Simulation summary

crystal; space group; case; functional; result
Cd4HgS4Se; R3m; -; PET-MAD-S 1.6 (machine-learned potential); volume 26.2 Å³/atom
rhombohedral As₃Ga₄InP₂; No. 160; -2.4% biaxial strain in the (0001) plane; r2SCAN; volume 22.0 Å³/atom
SrNi2Rh; R3m; -; r2SCAN; states at the Fermi level 0.87 per eV per atom
orthorhombic Ru₂SiSr; No. 63; -; r2SCAN; "density 6.91 g/cm³; energy above competing phases 187 meV/atom; cohesive energy 5.06 eV/atom; states at Fermi level 0.64 per eV per atom"
α-Hf₂O₉P₂; No. 12; conduction electrons; r²SCAN + SOC; "Seebeck coefficient at 900 K (doping 1e+18 per cm³) -738 μV/K; Seebeck coefficient at 900 K (doping 1e+19 per cm³) -540 μV/K; Seebeck coefficient at 900 K (doping 1e+20 per cm³) -342 μV/K; Seebeck coefficient at 900 K (doping 1e+21 per cm³) -148 μV/K"
tetragonal ordered Ba₂Mg₀.₅Zn₀.₅; No. 123; -; r2SCAN; "reflectance (450 nm) 43 %; reflectance (550 nm) 49 %; reflectance (633 nm) 55 %; reflectance (650 nm) 57 %"
monoclinic Ba₂NpRb₃S₆; No. 12; -; r²SCAN+rVV10; "electrons per atom (filled shells, Rb 4p) 6.0; band centre from the valence band top (filled shells, Rb 4p) -10.54 eV; electrons per atom (filled shells, Ba 5p) 6.0; band centre from the valence band top (filled shells, Ba 5p) -12.06 eV; electrons per atom (filled shells, Np 6d) 2.6; electrons per atom (filled shells, Np 5f) 3.8"
orthorhombic Ga₃Ta; No. 44; -; r2SCAN; "electrons per atom (filled shells, Ta 5d) 4.2; band centre from the Fermi level (filled shells, Ta 5d) -2.69 eV; electrons per atom (filled shells, Ga 4s) 1.1; band centre from the Fermi level (filled shells, Ga 4s) -6.67 eV; electrons per atom (filled shells, Ga 4p) 2.0; band centre from the Fermi level (filled shells, Ga 4p) -4.66 eV"
tetragonal CsO₄Rb₂Re; No. 82; +1.6% biaxial strain in the (001) plane; r2SCAN; "lowest optical phonon at the zone centre (negative if imaginary) 57.36 cm⁻¹; mean electronic relative permittivity 3.041; long-wavelength refractive index (mean over directions) 1.744; birefringence (extraordinary less ordinary index) -0.054"
monoclinic Ca₄N₄Si; No. 14; missing calcium atom, site 4e at 0.35 0.65 0.23; r²SCAN with HSE06 band edges; "unpaired electrons (charge -1) 1; unpaired electrons (charge -2) 0.00"
hexagonal LaPd₂Rh₃; No. 191; -; r2SCAN; "plasma frequency 4.62 eV; rms Fermi velocity 4.27 ×10⁵ m/s; resistivity times mean free path 10.7 ×10⁻¹⁶ Ω m²; lowest plasma frequency 4.23 eV; highest plasma frequency 4.81 eV; resistivity times mean free path along best axis 10.5 ×10⁻¹⁶ Ω m²"
monoclinic OsSbSe; No. 14; bromine at the selenium position; DD-RSH-CAM; "transition level above valence band (+1/0) 0.90 eV; transition level below conduction band (+1/0) 0.72 eV; transition level above valence band (0/-1) 1.06 eV; transition level below conduction band (0/-1) 0.57 eV"
hexagonal Ga₂Ni₃Zn; No. 191; -; r2SCAN; "density 7.61 g/cm³; energy above competing phases 66 meV/atom; cohesive energy 3.81 eV/atom; states at Fermi level 0.36 per eV per atom"
rhombohedral Mn₃O₇Zn; No. 148; at 600 K; r²SCAN+U; "median speed (heat carriers along the worst direction) 3.0 km/s; median lifetime (heat carriers along the worst direction) 32 ps"
trigonal Al₂MgY₃; No. 164; -; r²SCAN+rVV10, from the optical spectrum; plasma energy of the free electrons 2.69 eV
orthorhombic CaCu₂P₄; No. 70; -; r2SCAN; "plasma frequency 1.51 eV; rms Fermi velocity 3.28 ×10⁵ m/s; resistivity times mean free path 79.3 ×10⁻¹⁶ Ω m²; lowest plasma frequency 1.35 eV; highest plasma frequency 1.69 eV; resistivity times mean free path along best axis 71.7 ×10⁻¹⁶ Ω m²"